First-principles data

trigonal Ac₂O₂S (P3̄m1); DFT-r2SCAN; unit cell volume: 110.7 Å³; number of formula units Z: 1
orthorhombic zinc selenide (C222); Stillinger-Weber (force field); unit cell volume: 259.5 Å³; number of atoms in the cell: 12; volume per atom: 21.63 Å³
TiPtNi2Al4 (R3m); EAM (force field); unit cell volume (hexagonal axes, Z = 3): 355.9 Å³
tetragonal Co₂SrGe₂ (I4/mmm); DFT-PBEsol; unit cell volume: 169.9 Å³; number of formula units Z: 2
tetragonal WTa₂Si₂ (P4/mbm); DFT-PBEsol; unit cell volume (Z = 2): 150.1 Å³; volume per atom: 15.01 Å³
SrBiO2Cl (P21/m); DFT-HSE06; unit cell volume (10 atoms): 221.4 Å³; volume per atom: 22.14 Å³
rhombohedral PbB₂SnO₆ (R3̄); DFT-PBEsol; unit cell volume (hexagonal axes, 30 atoms): 363.0 Å³
cubic Zr₃MgC (Pm3̄m); SCAN; unit cell volume (5 atoms): 96.53 Å³
rhombohedral ZrSSe (R3m); GFN1-xTB (tight binding) (remark: doubtful: it relaxed to a cell whose proportions differ from the given one's by over 8%); unit cell volume (hexagonal axes): 200.9 Å³; number of atoms in the cell: 9
monoclinic FeKSiO₄ (P2₁/c); r²SCAN+U; unit cell volume (28 atoms): 422.0 Å³
triclinic SnGa₃MgP₅ (P1); DFT-r2SCAN; unit cell volume: 441.0 Å³; number of formula units Z: 2
Rh3CdB (Pm-3m); DFT-PBE; unit cell volume: 70.85 Å³; number of formula units Z: 1; volume per atom: 14.17 Å³
monoclinic Ga₂InAg₈ (C2/m); DFT-r2SCAN; unit cell volume: 383.5 Å³; number of formula units Z: 2
tetragonal cupric oxide (P4₂/mmc); DFT-PBE; unit cell volume (4 atoms): 45.06 Å³
hexagonal Zr₄AsN₂S (P6̄m2); DFT-r2SCAN; unit cell volume (8 atoms): 123.2 Å³
triclinic C₁₇H₁₁Cl₂CuHgN₅ (P1̄); r²SCAN+rVV10; unit cell volume: 876.2 Å³; number of formula units Z: 2; volume per atom: 11.84 Å³
Ba2Ag (P-3m1); DFT (LDA); unit cell volume (Z = 1): 137.4 Å³
Ca3Zn6Ga5 (Immm); DFT-r2SCAN; unit cell volume (28 atoms): 515.8 Å³
orthorhombic CuScBaSe₃ (Cmcm); DFT-r2SCAN; unit cell volume: 580.5 Å³; number of formula units Z: 4
SrCaNBr (R3m); DFT-r2SCAN; unit cell volume (hexagonal axes): 269.6 Å³; number of formula units Z: 3
orthorhombic Pd₉RuMn₂ (Cmmm); DFT-r2SCAN; unit cell volume (24 atoms): 357.1 Å³
hexagonal NaB₂ (P6/mmm); DFT-PBE; unit cell volume (3 atoms): 34.47 Å³; volume per atom: 11.49 Å³
orthorhombic TiZrSi₂ (Pmmm); DFT-r2SCAN; unit cell volume: 64.77 Å³; number of formula units Z: 1
orthorhombic AlZn₂Ni₃ (Cmmm); DFT-r2SCAN; unit cell volume (Z = 2): 139.5 Å³; volume per atom: 11.62 Å³